[r²SCAN+rVV10, with independent particles] half-Heusler TiFeSb, gap: HSE06, wavelength: 365, period: 100, width: 30, height: 200: real part of the film's complex refractive index at 365 nm = 3.43, imaginary part of the film's refractive index at 365 nm = 2.71